{"compound": "NiPtFe2", "space_group": "Pmm2, #25", "method": "CHGNet 0.3.0 (machine-learned potential)", "unit cell volume [Å³]": 50.08, "number of formula units Z": 1}